DFT results

- monoclinic PbAlCl5 (C2/c): HSE06 calculated minimum direct band gap 4.07 eV, calculated energy gap including spin-orbit interaction 3.25 eV, calculated min. direct gap (incl. SOC) 3.25 eV
- Sr3SnS (Pnma): HSE06 calculated minimum direct band gap 1.15 eV
- CdSnSbP (Cc): HSE06 calculated minimum direct band gap 0.58 eV, calculated energy gap including spin-orbit interaction 0.50 eV
- hexagonal In2S3 (P61): HSE06 calculated minimum direct band gap 2.71 eV, calculated energy gap including spin-orbit interaction 2.71 eV; vs experiment: In2S3 (β, I41/amd): smallest direct gap = 2.0 eV (300 K, optical), band gap = 2.0 eV
- triclinic C11H8Cl3HgN3O (P-1): r²SCAN+rVV10 calculated minimum direct band gap 1.92 eV, calculated energy gap including spin-orbit interaction 1.91 eV
- monoclinic Ba2SrTeO6 (C2/m): HSE06 calculated minimum direct band gap 5.50 eV
- orthorhombic CaLaSiO3N (Pnma): HSE06 calculated minimum direct band gap 3.72 eV, calculated energy gap including spin-orbit interaction 3.72 eV, mass density 4.25 g/cm3, ΔE vs. competing phases 71 meV per atom
- In4AsP3 (P-43m): HSE06 calculated minimum direct band gap 1.15 eV, calculated energy gap including spin-orbit interaction 1.09 eV
- monoclinic BaAuF6 (C2/m): HSE06 calculated minimum direct band gap 2.67 eV, calculated energy gap including spin-orbit interaction 2.54 eV
- Ba4Hf3O10 (I4/mmm): GW (G₀W₀@r²SCAN) calculated minimum direct band gap 5.87 eV, Z(VBM) 0.77, CBM quasiparticle weight Z 0.85, calculated energy gap including spin-orbit interaction 5.72 eV, calculated min. direct gap (incl. SOC) 5.78 eV
- triclinic NiIn2Te4 (P1): HSE06 calculated minimum direct band gap 1.25 eV
- hexagonal Bi2Ge3O9 (P63/m): GW (G₀W₀@r²SCAN) calculated minimum direct band gap 5.36 eV, Z(VBM) 0.78, CBM quasiparticle weight Z 0.83, calculated energy gap including spin-orbit interaction 5.20 eV, calculated min. direct gap (incl. SOC) 5.20 eV